DFT results

## Cu₄Zr₃Ge₆ in No. 139
r2SCAN results
net magnetic moment μ: 0.00 μ_B/atom

## I41/amd HfSiO4(100) on I41/amd ZrSiO4(100)
r2SCAN+rVV10 with HSE06 band edges results
valence band offset of HfSiO₄ with respect to ZrSiO₄: -0.09 eV
conduction band offset of HfSiO₄ with respect to ZrSiO₄: 0.71 eV

## NiAs-type aluminium arsenide, ε_[0001] = +1%, uniaxial
AM05 results
frequency of the lowest Γ-point optical mode (negative values denote imaginary frequencies): 154.8 cm⁻¹

## Co₃W(0001) slab in No. 187
r2SCAN results
surface energy: 2.23 J/m²

## In4AlP3Sb2 in I-4m2
vdW-DF2 results
second-order elastic constant C44: 30.02 GPa
Hill-averaged Poisson ratio: 0.259
Vickers hardness (empirical model): 3.512 GPa
speed of sound (longitudinal, polycrystalline): 4.048 km s⁻¹
transverse sound velocity vt of the polycrystalline aggregate: 2.310 km s⁻¹
θD from the mean sound velocity: 242.4 K

## V₂RaO₅ in No. 59
r2SCAN+U results
computed minimum direct energy gap: 1.91 eV
computed band-gap energy (incl. SOC): 1.77 eV

## MnLiFrSe₂ in No. 119
r2SCAN+rVV10 shifted to the HSE06 gap results
direct absorption onset at α = 1 μm⁻¹: 3.42 eV
computed blueshift of the absorption onset from the bandgap: 0.30 eV
direct absorption onset at α = 10 μm⁻¹: 3.71 eV
α_dir(589 nm): 0.00 per μm
maximum theoretical PV efficiency for a 0.5-micrometer-thick absorber (direct absorption only): 1.5 %

## Al₂GaHf in No. 139
r2SCAN results
room-temperature resistivity: 9.9 μΩ-cm